Calculated properties

r2SCAN run on MgVTeO₆ (space group P-31c, trigonal) finished: nearest neighbours (Te–O) = 1.93 Å, nearest neighbours (V–O) = 1.93 Å, nearest neighbours (Mg–O) = 2.16 Å
r2SCAN+rVV10 run on C₁₈H₁₂Cl₂N₂O₄ (space group P-1, triclinic) finished: nearest neighbours (H–N) = 1.06 Å, nearest neighbours (C–H) = 1.08 Å, nearest neighbours (C–O) = 1.24 Å, nearest neighbours (C–C) = 1.34 Å, nearest neighbours (C–N) = 1.34 Å, nearest neighbours (C–Cl) = 1.75 Å
r2SCAN run on Zr₄BiSbP₂ (space group P-6m2, hexagonal) finished: nearest neighbours (Zr–P) = 2.60 Å, nearest neighbours (Zr–Sb) = 2.96 Å, nearest neighbours (Zr–Bi) = 3.03 Å
r2SCAN+rVV10 run on Y₄GaTe₃ (space group P2/c, monoclinic) finished: nearest neighbours (Y–Ga) = 2.83 Å, nearest neighbours (Y–Te) = 3.04 Å